Calculated properties

Formula & Symmetry & Method & Result \\
\hline
Cu1 Rb2 Ta1 Te4 & Fddd, no. 70 & r2SCAN+rVV10 & main component V$_{zz}$ of the EFG tensor at Rb -1.65 ×10²¹ V/m²; η of the EFG at Rb 0.35; abs(C$_Q$) for Rb 5.33 MHz; highest-frequency Rb NQR line 2.72 MHz; main component V$_{zz}$ of the EFG tensor at Cu -1.47 ×10²¹ V/m²; η of the EFG at Cu 0.27 \\
ScFe2Ga2C & P4/mmm & r²SCAN & wavelength of the dip in R(λ) 410 nm; reflectance at the dip 41 % \\